{"formula": "Co1 Pt3", "sg": "Pm-3m", "xc": "r2SCAN", "net moment [μB/formula unit]": 3.1}
{"formula": "chalcopyrite zinc germanium phosphide", "xc": "HSE06+D3", "net moment [μB/formula unit]": 0.00}
{"formula": "Cs2Y6Ge5Se7", "sg": "P1", "xc": "r2SCAN", "net moment [μB/formula unit]": 0.00}
{"formula": "Fe3Al2Ga", "sg": "P-3m1", "xc": "PBEsol+SOC", "remark": "another spin order may be lower", "net moment [μB/formula unit]": 2.04}
{"formula": "Co1 P1 Y1", "sg": "P-6m2", "xc": "r2SCAN", "net moment [μB/formula unit]": 0.00}
{"formula": "O4 Se2 Sr1 V2", "sg": "C2/m", "xc": "r2SCAN", "net moment [μB/formula unit]": 0.00}
{"formula": "N1 Y2", "sg": "R-3m", "xc": "r2SCAN+rVV10", "net moment [μB/formula unit]": 0.00}
{"formula": "In7 Lu27 N35 Zr1", "sg": "P3", "xc": "r2SCAN", "net moment [μB/formula unit]": 0.00}